First-principles data

Be₂GeSiP₄ (I4̄) / evGW0 from r2SCAN / least direct gap by evGW0: 2.21 eV
Os-In-Ga compound OsInGa (Fdd2) / evGW0 from r2SCAN / least direct gap by evGW0: 1.05 eV